First-principles data

Crystal  Symmetry  Method  Remark  Result
LaPb3(110)/rhombohedral GeTe(11-20)  -  r2SCAN+rVV10 with HSE06 band edges  this method failed a lab check: a barrier's change between two metals on one substrate  n-type Schottky barrier 0.44 eV
MnOsAl  P4/nmm  DFT-PBEsol  -  atomic volume 12.4 Å^3/atom